DFT results

Task: estimate the PBEsol, harmonic result for Mn7YO12 [Im-3].
Answer: ratio of the lowest phonon gap's upper edge to its lower (1 if there is no gap) by PBEsol 1, zero-point energy by PBEsol 62.2 meV per atom and vibrational entropy at 298 K by PBEsol 390 J/(mol K)

Task: estimate the PBEsol, harmonic result for InRh6SmB2 [Fm-3m].
Answer: ratio of the lowest phonon gap's upper edge to its lower (1 if there is no gap) by PBEsol 1.86, zero-point energy by PBEsol 42.4 meV per atom, vibrational entropy at 298 K by PBEsol 314 J/(mol K) and harmonic heat capacity at 298 K by PBEsol 218 J/(mol K)

Q: What does PBEsol, harmonic give for UB [C2/m]?
A: The ratio of the lowest phonon gap's upper edge to its lower (1 if there is no gap) by PBEsol is 2.18, the zero-point energy by PBEsol is 69.0 meV per atom, the vibrational entropy at 298 K by PBEsol is 48.0 J/(mol K) and the harmonic heat capacity at 298 K by PBEsol is 36.8 J/(mol K).

Q: What does PBEsol, harmonic give for SnRuTh [P4/nmm] (element: Sn)?
A: The ratio of the lowest phonon gap's upper edge to its lower (1 if there is no gap) by PBEsol is 1, the zero-point energy by PBEsol is 24.1 meV per atom, the vibrational entropy at 298 K by PBEsol is 117.6 J/(mol K), the harmonic heat capacity at 298 K by PBEsol is 72.0 J/(mol K), the mean frequency of Sn's vibrations by PBEsol is 142 cm⁻¹ and the root-mean-square displacement of Sn along one axis at 298 K by PBEsol is 0.078 Å.

Task: estimate the PBEsol, harmonic result for RuWTa2 [Fm-3m].
Answer: ratio of the lowest phonon gap's upper edge to its lower (1 if there is no gap) by PBEsol 1, zero-point energy by PBEsol 30.1 meV per atom and vibrational entropy at 298 K by PBEsol 131.2 J/(mol K)

Q: What does PBEsol, harmonic give for YTcSi [P4/nmm] (element: Y)?
A: The ratio of the lowest phonon gap's upper edge to its lower (1 if there is no gap) by PBEsol is 1.39, the zero-point energy by PBEsol is 37.1 meV per atom, the vibrational entropy at 298 K by PBEsol is 92.1 J/(mol K), the mean frequency of Y's vibrations by PBEsol is 122 cm⁻¹, the mean force constant of Y by PBEsol is 87 N/m and the root-mean-square displacement of Y along one axis at 0 K by PBEsol is 0.0419 Å.

Q: What does PBEsol, harmonic give for TiAs [Fm-3m]?
A: The ratio of the lowest phonon gap's upper edge to its lower (1 if there is no gap) by PBEsol is 1.09, the zero-point energy by PBEsol is 34.2 meV per atom, the vibrational entropy at 298 K by PBEsol is 62.8 J/(mol K) and the harmonic heat capacity at 298 K by PBEsol is 46.4 J/(mol K).

Q: What does PBEsol, harmonic give for InBaLiSb2 [I-4m2] (element: Ba)?
A: The ratio of the lowest phonon gap's upper edge to its lower (1 if there is no gap) by PBEsol is 1.67, the zero-point energy by PBEsol is 23.1 meV per atom, the vibrational entropy at 298 K by PBEsol is 219.5 J/(mol K), the mean frequency of Ba's vibrations by PBEsol is 62 cm⁻¹, the mean force constant of Ba by PBEsol is 34 N/m and the root-mean-square displacement of Ba along one axis at 0 K by PBEsol is 0.0474 Å.

Q: What does PBEsol, harmonic give for CaAu5 [P6/mmm] (element: Ca)?
A: The ratio of the lowest phonon gap's upper edge to its lower (1 if there is no gap) by PBEsol is 1, the zero-point energy by PBEsol is 17.6 meV per atom, the vibrational entropy at 298 K by PBEsol is 290.4 J/(mol K), the harmonic heat capacity at 298 K by PBEsol is 146.4 J/(mol K), the mean frequency of Ca's vibrations by PBEsol is 105 cm⁻¹ and the root-mean-square displacement of Ca along one axis at 298 K by PBEsol is 0.180 Å.

Q: What does PBEsol, harmonic give for potassium graphite (KC8) [P6/mmm]?
A: The ratio of the lowest phonon gap's upper edge to its lower (1 if there is no gap) by PBEsol is 1, the zero-point energy by PBEsol is 146.0 meV per atom and the vibrational entropy at 298 K by PBEsol is 96.3 J/(mol K).

Q: What does PBEsol, harmonic give for SnIrTa [F-43m] (element: Sn)?
A: The ratio of the lowest phonon gap's upper edge to its lower (1 if there is no gap) by PBEsol is 1.07, the zero-point energy by PBEsol is 28.4 meV per atom, the vibrational entropy at 298 K by PBEsol is 103.8 J/(mol K), the harmonic heat capacity at 298 K by PBEsol is 71.4 J/(mol K), the mean frequency of Sn's vibrations by PBEsol is 166 cm⁻¹ and the root-mean-square displacement of Sn along one axis at 298 K by PBEsol is 0.062 Å.

Q: What does PBEsol, harmonic give for L21 InZrPd2?
A: The ratio of the lowest phonon gap's upper edge to its lower (1 if there is no gap) by PBEsol is 1, the zero-point energy by PBEsol is 21.5 meV per atom, the vibrational entropy at 298 K by PBEsol is 169.2 J/(mol K) and the harmonic heat capacity at 298 K by PBEsol is 96.8 J/(mol K).

Q: What does PBEsol, harmonic give for RhYbH3 [Pm-3m] (element: Rh)?
A: The ratio of the lowest phonon gap's upper edge to its lower (1 if there is no gap) by PBEsol is 2.67, the zero-point energy by PBEsol is 107.8 meV per atom, the vibrational entropy at 298 K by PBEsol is 95.0 J/(mol K), the frequency of the octahedra's tilt (negative if imaginary) by PBEsol is 493 cm⁻¹, the mean frequency of Rh's vibrations by PBEsol is 142 cm⁻¹ and the mean force constant of Rh by PBEsol is 163 N/m.

Task: estimate the PBEsol, harmonic result for Mg2YLu3B4 [P-3m1] (element: Y).
Answer: ratio of the lowest phonon gap's upper edge to its lower (1 if there is no gap) by PBEsol 1.66, zero-point energy by PBEsol 55.5 meV per atom, vibrational entropy at 298 K by PBEsol 260 J/(mol K), mean frequency of Y's vibrations by PBEsol 101 cm⁻¹ and mean force constant of Y by PBEsol 65 N/m

Q: What does PBEsol, harmonic give for SnRhHf [F-43m]?
A: The ratio of the lowest phonon gap's upper edge to its lower (1 if there is no gap) by PBEsol is 1, the zero-point energy by PBEsol is 23.9 meV per atom, the vibrational entropy at 298 K by PBEsol is 116.7 J/(mol K) and the harmonic heat capacity at 298 K by PBEsol is 72.3 J/(mol K).

Task: estimate the PBEsol, harmonic result for PdSiSe [P2_13].
Answer: ratio of the lowest phonon gap's upper edge to its lower (1 if there is no gap) by PBEsol 1.36, zero-point energy by PBEsol 40.3 meV per atom and vibrational entropy at 298 K by PBEsol 82.8 J/(mol K)